DFT results

K2CrO4 (Pnma), Cr and K on each other's sites, charge: 0 | r²SCAN (remark: ends as another defect, in which an exchanged atom lies far from the site that it was given) | formation energy of a pair of neighbouring anti-site defects: 6.00 eV
monoclinic CaGe$_3$Te$_4$ (Pm) | PBEsol | median energy of optical excitations: 1.503 eV
Ag (110)/Ba$_3$P$_4$ (010) | r2SCAN+rVV10 (remark: this method failed a lab check: work of separation) | work of interfacial separation: 0.975 J/m^2
hexagonal Co$_3$Mg$_2$O$_8$ (P6$_3$mc) | HSE06 | electronic contribution to the dielectric constant: 6.35 | RI: 2.52 | n$_{max}$ − n$_{min}$: 0.794 | sub-gap reflectivity R: 0.186 | α$_e$: 19.5 Å³ per formula unit
rhombohedral As$_2$HgLi$_4$ (R$\bar{3}$m) | HSE06 | computed band gap: 1.06 eV
rhombohedral In$_3$Sc$_3$Se$_8$Zr (R$\bar{3}$m), H interstitial defect | HSE06 | acceptor level (-1/0) above E$_v$: 0.00 eV | acceptor level (-1/0) below E$_c$: 0.29 eV
tetragonal NbRu$_3$Si$_2$ (P4/mmm) | r²SCAN (remark: metallic, and in good metals electrons carry most of the heat) | B/G: 2.66 | speed of sound (longitudinal): 6.58 km s⁻¹ | transverse speed of sound: 3.29 km s⁻¹ | v$_m$: 3.69 km s⁻¹ | Debye temperature: 463 K | κ$_L$,min: 1.3 W/m-K
tetragonal In$_2$PdRu (P4/mmm) | r²SCAN | optical reflectivity R at 450 nm: 44 % | optical reflectivity R at 550 nm: 45 % | optical reflectivity R at 633 nm: 47 % | optical reflectivity R at 650 nm: 48 %